[LDA] MgAl2O4 [Cmcm]: cell volume V = 233.6 Å³, number of atoms in the cell = 28
[r²SCAN] ScIn2Cu3O6 [No. 12]: volume of the conventional unit cell = 321.4 Å³, number of formula units Z = 2
[LDA] wurtzite mercury(II) sulfide: unit cell volume (4 atoms) = 98.57 Å³
[r2SCAN+U] FeAlF5 [No. 71]: unit cell volume (14 atoms) = 165.3 Å³
[GGA-PBE] Ba3MgP2O [P4/mmm]: unit cell volume = 230.3 Å³, number of formula units Z = 1
[LDA] Ta2WTi [F-43m]: unit cell volume (16 atoms) = 258.2 Å³, volume per atom = 16.14 Å³
[MACE-MPA-0 (machine-learned potential)] YbTe [Fm-3m]: conventional cell volume = 254.6 Å³, number of atoms in the cell = 8
[r2SCAN+rVV10] BeGaSiP3 [No. 16]: unit cell volume = 848.6 Å³, number of formula units Z = 8
[HSE06+D3] elemental chlorine (Cl) [No. 64]: volume of the conventional unit cell = 252.6 Å³, number of atoms in the cell = 8
[r²SCAN] Pr2Ni12Si7 [No. 174]: unit cell volume (21 atoms) = 273.6 Å³
[MACE-MPA-0 (machine-learned potential)] B2Al5As4Sb3 [No. 160]: volume of the unit cell (hexagonal axes) = 966.6 Å³, number of formula units Z = 3, volume per atom = 23.01 Å³
[SevenNet-0 (machine-learned potential)] lanthanum sulfofluoride (LaSF) [No. 166]: unit cell volume (hexagonal axes) = 419.3 Å³, number of formula units Z = 6, volume per atom = 23.29 Å³
[r²SCAN] Hf2TiC2N [No. 164]: unit cell volume (Z = 1) = 68.88 Å³
[r2SCANh] barium chlorate (Ba(ClO3)2) [No. 43]: cell volume = 1216 Å³, number of formula units Z = 8, volume per atom = 16.89 Å³
[GGA-PBEsol] KAlSi [No. 187]: unit-cell volume = 83.43 Å³, number of atoms in the cell = 3
[HSE06] Mg2ZnCdSeTe3 [No. 6]: cell volume (8 atoms) = 248.6 Å³, volume per atom = 31.08 Å³
[GGA-PBEsol] CoIrNiSi6 [No. 156]: unit-cell volume = 122.1 Å³, number of atoms in the cell = 9
[r²SCAN] Au6Cu5 [No. 71]: volume of the conventional unit cell = 336.6 Å³, number of formula units Z = 2
[r²SCAN] LuIrGe [No. 62]: unit cell volume (12 atoms) = 213.2 Å³, volume per atom = 17.77 Å³
[GGA-PBEsol] Ga5Al3N7Sb [No. 156]: conventional cell volume (16 atoms) = 205.3 Å³
[PET-MAD-S 1.6 (machine-learned potential)] Pd7Al [No. 2]: volume of the conventional unit cell = 117.6 Å³, number of atoms in the cell = 8
[GGA-PBEsol] In2Sc3N5 [No. 12]: unit cell volume (20 atoms) = 234.5 Å³
[LDA] Ge4Si [No. 12]: unit cell volume (20 atoms) = 426.4 Å³
[r²SCAN] MgCd3Se4 [No. 215]: conventional cell volume = 225.3 Å³, number of formula units Z = 1, volume per atom = 28.16 Å³